Computed values

formula, symmetry, theory, birefringence magnitude, index of refraction (n)
Ba5Bi2O2, P4/mmm, "r2SCAN, of the electrons alone, at long wavelengths", 0.238, 2.882
CrBa2O5, C2/m, "r2SCAN0, of the electrons alone, at long wavelengths", 0.047, 1.794
VAlCa2O6, P2_1/c, "r2SCAN+U, of the electrons alone, at long wavelengths", 0.017, 2.361
thallium borohydride, P4_2/nmc, "r2SCAN0, of the electrons alone, at long wavelengths", 0.003, 1.811